DFT results

intermetallic Hf₂MnCo₃ (R3̄m) by PBE → volume of the unit cell (hexagonal axes, 18 atoms) 249.8 Å³
Lu2RuO6 (Pc) by r2SCAN → volume of the unit cell (Z = 4) 440.3 Å³
NbTa₃N₄O₄ (Cm) by CHGNet 0.3.0 (machine-learned potential) → volume of the unit cell 331.7 Å³, number of formula units Z 2
indium gallium oxide (InGaO₂) (R3̄m) by r2SCAN+D4 → volume of the unit cell (hexagonal axes) 150.2 Å³, number of formula units Z 3
N (P6₃/mmc) by LDA → volume of the unit cell (4 atoms) 70.28 Å³, volume per atom 17.57 Å³
intermetallic GdMn₈Fe₄ (I4/mmm) by PBE+U → volume of the unit cell (Z = 2) 329.4 Å³
hafnium tantalum molybdenum carbide (HfTa₂MoC₄) (R3m) by PET-MAD-S 1.6 (machine-learned potential) → volume of the unit cell (hexagonal axes) 268.4 Å³, number of formula units Z 3
intermetallic PtIn₂ (Fm3̄m) by PBEsol → volume of the unit cell 258.9 Å³, number of formula units Z 4